Simulation summary

Q: What does DFT-r2SCAN give for Sc4Ag2InAl in R-3m?
A: The elastic stiffness constant C11 is 150 GPa, the elastic stiffness constant C12 is 55.6 GPa, the elastic stiffness constant C13 is 43.8 GPa, the elastic stiffness constant C33 is 158 GPa, the elastic stiffness constant C44 is 34.0 GPa and the elastic stiffness constant C14 is -18.8 GPa.